Q: What does PET-OMat-S (machine-learned potential) give for La2FeAlO6 [#148]?
A: The conventional cell volume (hexagonal axes, 30 atoms) is 346.0 Å³.

Q: What does r2SCAN give for ScBiGa4Al2N8 [#6]?
A: The conventional cell volume (Z = 1) is 199.6 Å³ and the volume per atom is 12.48 Å³.

Task: estimate the PBEsol result for Ga2YInAl2N6 [#8].
Answer: unit cell volume (24 atoms) 249.9 Å³

Task: estimate the r²SCAN+rVV10 result for AgNb4P2S20 [#15].
Answer: volume of the conventional unit cell (108 atoms) 2407 Å³ and volume per atom 22.29 Å³